Computed values

* CaMnP4O12 (C2/c): r2SCAN+U density of states effective mass for electrons 0.53 m_0, electron effective density of states (Nc) at 300 K 9.8e+18 cm⁻³, energy distance to the next-lowest conduction band with the same spin orientation 0.38 eV, hole DOS effective mass 24 m_0, N_v at 300 K 2.9e+21 cm⁻³, VB1–VB2 splitting in the spin channel of the VBM 0.05 eV
* AgCu (P6₃/mmc, #194), using the SnCu cell parameters: r²SCAN mean nearest-neighbour (NN) spacing 2.601 angstrom, average distance from the Ag site to its 6 nearest neighbors 2.700 angstrom